DFT results

orthorhombic InGaAsP (space group I2₁2₁2₁) by GGA-PBEsol => volume of the unit cell 383.1 Å³, number of formula units Z 4
NbIr3Au2 (space group P-3m1) by r²SCAN => conventional cell volume (24 atoms) 377.0 Å³
rhombohedral Ca₂Pd₃Sb (space group R3̄m) by r²SCAN => unit cell volume (hexagonal axes) 364.0 Å³, number of atoms in the cell 18
tetragonal AgGa₃As₂Se₂ (space group P4̄m2) by PET-OMAD-S (machine-learned potential) => volume of the unit cell 188.4 Å³, number of formula units Z 1
tetragonal TaVSe₅ (space group I4mm) by GGA-PBEsol => unit cell volume 507.8 Å³, number of formula units Z 2
Ta3NbC3P2 (space group P2/m) by r²SCAN => unit cell volume (Z = 2) 233.1 Å³, volume per atom 12.95 Å³
orthorhombic Al₂Ga₃BP₆ (space group Pmm2) by vdW-DF2 => volume of the conventional unit cell (12 atoms) 242.5 Å³
Ag4Co3IrTe8 (space group R-3m) by r²SCAN => cell volume (hexagonal axes, Z = 3) 1234 Å³, volume per atom 25.70 Å³